Simulation summary

When Cu$_2$PbO$_3$ in Pmmn, orthorhombic is calculated with r2SCAN, the volume of the conventional unit cell is 172.7 Å³ and the number of atoms in the cell is 12.
We ran HSEsol on HgLiCsCl$_4$ in P2, monoclinic and found that its volume of the conventional unit cell (7 atoms) is 218.8 Å³.
We ran r2SCAN on Sr2Rh3PdGe4 in P-4m2 and found that its volume of the conventional unit cell (Z = 1) is 189.9 Å³ and its volume per atom is 18.99 Å³.
We ran r2SCAN on Ag$_5$HCl$_4$ in I4/mmm, tetragonal and found that its volume of the conventional unit cell (Z = 2) is 389.6 Å³.
When HfSiO4 in I41/amd is calculated with LAK, the volume of the conventional unit cell is 259.6 Å³, the number of formula units Z is 4 and the volume per atom is 10.82 Å³.
We ran PET-OMAD-S (machine-learned potential) on IrPbNaH$_6$ in P3m1, trigonal and found that its volume of the conventional unit cell (9 atoms) is 101.2 Å³.
We ran r2SCAN on Al$_3$Rh$_2$Ru in P$\bar{3}$m1, trigonal and found that its volume of the conventional unit cell is 78.96 Å³ and its number of formula units Z is 1.
We ran MS1 on Sb$_2$Te$_2$Se in P2$_1$/m, monoclinic and found that its volume of the conventional unit cell is 312.7 Å³ and its number of atoms in the cell is 10.
We ran PET-MAD-S 1.6 (machine-learned potential) on VTi$_3$C$_2$N$_2$ in Cm, monoclinic and found that its volume of the conventional unit cell (Z = 2) is 153.7 Å³.
We ran r2SCAN on YInSe2 in R3m and found that its volume of the conventional unit cell (hexagonal axes, 12 atoms) is 346.1 Å³.
When Sn3PbC2Ge2 in R3m is calculated with PET-MAD-S 1.6 (machine-learned potential), the volume of the conventional unit cell (hexagonal axes, Z = 3) is 542.5 Å³ and the volume per atom is 22.61 Å³.
We ran PBEsol on CdCsCl$_3$ in P6$_3$/mmc, hexagonal and found that its volume of the conventional unit cell is 295.5 Å³ and its number of formula units Z is 2.
We ran revPBE+D3(BJ) on BaPbO2 in Pma2 and found that its volume of the conventional unit cell (8 atoms) is 165.1 Å³ and its volume per atom is 20.64 Å³.
We ran r2SCAN+rVV10 on AlMg$_2$CuSe$_4$ in I$\bar{4}$, tetragonal and found that its volume of the conventional unit cell (Z = 2) is 377.9 Å³ and its volume per atom is 23.62 Å³.
We ran r2SCAN on BiPd in P6$_3$/mmc, hexagonal and found that its volume of the conventional unit cell is 90.52 Å³ and its number of formula units Z is 2.
When AlGaN$_2$ in P$\bar{4}$m2, tetragonal is calculated with LDA, the volume of the conventional unit cell is 85.40 Å³ and the number of formula units Z is 2.
When Au$_2$Ag$_2$K$_4$Se$_3$S in Imm2, orthorhombic is calculated with MACE-MPA-0 (machine-learned potential), the volume of the conventional unit cell (24 atoms) is 677.0 Å³.
We ran rigid-ion Morse (force field) on wurtzite MgO in P63mc and found that its volume of the conventional unit cell is 48.24 Å³ and its number of atoms in the cell is 4.
We ran PBEsol on TiAl$_2$BaO$_6$ in R$\bar{3}$, rhombohedral and found that its volume of the conventional unit cell (hexagonal axes, Z = 3) is 400.0 Å³ and its volume per atom is 13.33 Å³.
When AlSr$_3$Sb$_3$ in Cmce, orthorhombic is calculated with r2SCAN, the volume of the conventional unit cell (Z = 8) is 1936 Å³ and the volume per atom is 34.57 Å³.
We ran MEAM (force field) on PdY in Cmcm, orthorhombic and found that its volume of the conventional unit cell is 173.7 Å³ and its number of formula units Z is 4.
We ran MACE-MPA-0 (machine-learned potential) on CuSn4 in Ccce and found that its volume of the conventional unit cell (20 atoms) is 492.9 Å³.
We ran r2SCAN+SOC on Pd$_6$Pt$_2$Nb in C2/m, monoclinic and found that its volume of the conventional unit cell is 272.8 Å³ and its number of formula units Z is 2.
We ran r2SCAN on Be$_3$SrO$_4$ in P$\bar{6}$2c, hexagonal and found that its volume of the conventional unit cell is 162.6 Å³, its number of atoms in the cell is 16 and its volume per atom is 10.16 Å³.
When WLuO$_4$Br in P4/nmm, tetragonal is calculated with r2SCAN, the volume of the conventional unit cell (14 atoms) is 291.5 Å³.
When PbCu$_7$ in I4/mmm, tetragonal is calculated with HSE06 (remark: doubtful: it relaxed to a cell whose proportions differ from the given one's by over 8%), the volume of the conventional unit cell (16 atoms) is 219.5 Å³.
We ran r2SCAN on Tl$_3$BSe$_3$ in P2$_1$/m, monoclinic and found that its volume of the conventional unit cell is 401.0 Å³ and its number of formula units Z is 2.
When PbCdSe2 in R3m is calculated with LDA, the volume of the conventional unit cell (hexagonal axes, 12 atoms) is 389.7 Å³.
When CdMgSe$_2$ in P3m1, trigonal is calculated with LAK, the volume of the conventional unit cell is 114.0 Å³, the number of formula units Z is 1 and the volume per atom is 28.50 Å³.
We ran r2SCAN on Sr$_2$BaO$_3$ in P$\bar{3}$m1, trigonal and found that its volume of the conventional unit cell is 111.2 Å³ and its number of atoms in the cell is 6.
We ran PBEsol on Cu$_2$SrSb$_2$ in P4/nmm, tetragonal and found that its volume of the conventional unit cell is 218.4 Å³ and its number of formula units Z is 2.
When MnWCl5 in C2/m is calculated with r2SCAN+U+rVV10, the volume of the conventional unit cell is 666.4 Å³ and the number of formula units Z is 4.